First-principles data

| Crystal | Space group | Functional | C45 [GPa] | C46 [GPa] | C56 [GPa] |
|---|---|---|---|---|---|
| Mn3TeO8 | P1 | r²SCAN+U | -31.1 | 4.3 | 8.4 |